First-principles data

compound & space group & system & functional & remark & result \\
\hline
Nb₃Sb₂Te₅ & I-43m & oxygen substitutional on tellurium, site 12d at 0.25 0.5 0 & r2SCAN with HSE06 band edges & - & emission width at 300 K (electron capture at charge +1) 0.17 eV \\
Li5ReO6 & C2/m & Tb on Li's site, site 4g at 0 0.32 0 & r2SCAN with HSE06 band edges & further charges may be stable & emission width at 300 K (hole capture at charge +1) 0.66 eV \\
GaPoBr & P21/c & Mg on Ga's site & r2SCAN+rVV10 with HSE06 band edges & further charges may be stable & emission width at 300 K (electron capture at charge 0) 0.41 eV \\
BaO₅Ti₂ & Pnma & hydrogen interstitial & r2SCAN with HSE06 band edges & - & emission width at 300 K (hole capture at charge 0) 0.63 eV \\
AgSnO(PO4) & C2/c & Al on Sn's site & r2SCAN with HSE06 band edges & further charges may be stable & emission width at 300 K (electron capture at charge 0) 0.64 eV \\
Ba₄MgN₆Si₂ & Fddd & potassium substitutional on barium, site 16g at 0.12 0.12 0.47 & r2SCAN with HSE06 band edges & further charges may be stable & emission width at 300 K (electron capture at charge 0) 0.50 eV \\
La₂O₇Zr₂ & C2/m & nitrogen substitutional on oxygen, site 4i at 0.44 0 0.72 & r2SCAN with HSE06 band edges & - & emission width at 300 K (electron capture at charge 0) 0.69 eV \\
Ruddlesden–Popper O₇Sr₃Ti₂ & - & titanium-on-strontium antisite, site 4e at 0 0 0.18 & r2SCAN with HSE06 band edges & further charges may be stable & emission width at 300 K (hole capture at charge +1) 0.67 eV \\
Ba4B2ON4 & Cmce & C on N's site & r2SCAN with HSE06 band edges & - & emission width at 300 K (electron capture at charge 0) 0.55 eV \\
BaBi2O6 & P-31m & O vacancy & r2SCAN with HSE06 band edges & - & emission width at 300 K (hole capture at charge +1) 0.54 eV \\
BaMoO3(SeO3) & P21/c & N on O's site, site 4e at 0.06 0.02 0.23 & r2SCAN with HSE06 band edges & further charges may be stable & emission width at 300 K (electron capture at charge 0) 0.65 eV \\
Rb2Zn2AsP & P-6m2 & Cr on Zn's site, site 1c at 1/3 2/3 0 & r2SCAN+rVV10 with HSE06 band edges & further charges may be stable & emission width at 300 K (hole capture at charge -1) 0.24 eV \\
K2Te3 & Pnma & Te vacancy, site 4c at 0.24 0.25 0.79 & r2SCAN+rVV10 with HSE06 band edges & further charges may be stable & emission width at 300 K (hole capture at charge -2) 0.32 eV \\
Se₄SnZn₂ & I-4 & selenium self-interstitial & r2SCAN+rVV10 with HSE06 band edges & - & emission width at 300 K (electron capture at charge +1) 0.37 eV \\
Sr2TbAlSe5 & Cmc21 & Li on Sr's site, site 4a at 0 0.12 0 & r2SCAN+rVV10 with HSE06 band edges & - & emission width at 300 K (electron capture at charge 0) 0.37 eV \\
trigonal LiNbO₃ & - & nitrogen substitutional on oxygen & r2SCAN with HSE06 band edges & - & emission width at 300 K (electron capture at charge 0) 0.67 eV \\
α-B & R-3m & B vacancy, site 18h at 0.14 0.86 0.14 & r2SCAN with HSE06 band edges & - & emission width at 300 K (electron capture at charge 0) 0.32 eV \\
scheelite-type CaO₄Se & - & calcium-site vacancy & r2SCAN with HSE06 band edges & further charges may be stable & emission width at 300 K (electron capture at charge -1) 0.75 eV \\
wurtzite-derived Mg₂N₃P & - & neodymium substitutional on magnesium & r2SCAN with HSE06 band edges & - & emission width at 300 K (hole capture at charge 0) 0.63 eV \\
cation-ordered rock salt Li₃NbO₄ & - & lithium self-interstitial & HSE06 & further charges may be stable & emission width at 300 K (hole capture at charge 0) 0.73 eV \\
wurtzite ZnTe & P63mc & Te on Zn's site & r2SCAN+rVV10 with HSE06 band edges & - & emission width at 300 K (hole capture at charge -1) 0.45 eV \\
LiN₃Si₂ & Cmc2₁ & nitrogen-site vacancy, site 4a at 0 0.23 0.57 & r2SCAN with HSE06 band edges & further charges may be stable & emission width at 300 K (hole capture at charge 0) 0.69 eV \\
Bi₆HfO₁₆P₂ & C2 & iron substitutional on hafnium & r2SCAN with HSE06 band edges & further charges may be stable & emission width at 300 K (electron capture at charge 0) 0.71 eV \\
H₁₃LiMg₄Os₂ & P6₃/mmc & magnesium-on-lithium antisite & r2SCAN with HSE06 band edges & further charges may be stable & emission width at 300 K (hole capture at charge 0) 0.50 eV \\
Al₂CaF₂O₈Sr₅ & Fmm2 & fluorine-site vacancy & r2SCAN with HSE06 band edges & - & emission width at 300 K (hole capture at charge 0) 0.63 eV \\
BaF₁₀Ti₂ & C2/c & holmium substitutional on barium & r2SCAN with HSE06 band edges & further charges may be stable & emission width at 300 K (hole capture at charge 0) 0.75 eV \\
O₅V₂ & C2/m & vanadium self-interstitial & r2SCAN+rVV10 with HSE06 band edges & further charges may be stable & emission width at 300 K (electron capture at charge +4) 0.39 eV \\
anti-Ruddlesden-Popper Ca4Sb2O & I4/mmm & Fe on Ca's site, site 4c at 0 0.5 0 & r2SCAN+rVV10 with HSE06 band edges & - & emission width at 300 K (hole capture at charge -1) 0.37 eV \\
columbite-type O₆V₂Zn & - & hydrogen interstitial & r2SCAN with HSE06 band edges & - & emission width at 300 K (hole capture at charge 0) 0.60 eV \\
zinc blende AsGa & - & tungsten interstitial & DD-RSH-CAM & - & emission width at 300 K (electron capture at charge +2) 0.19 eV \\
ScAl7N8 & Cm & interstitial N & r2SCAN with HSE06 band edges & - & emission width at 300 K (hole capture at charge -1) 0.67 eV \\
CuPt-ordered GaInP₂ & R3m & chromium substitutional on gallium & r2SCAN with HSE06 band edges & - & emission width at 300 K (hole capture at charge -1) 0.19 eV \\